At the r2SCAN meta-GGA level, hexagonal Nb3MoB8 [P6/mmm] (remark: the magnetic order is undecided) shows a total magnetic moment of 0.33 μB/formula unit.
At the r2SCAN+rVV10 level, B2 CoFe shows a net magnetic moment of 4.83 μB per formula unit.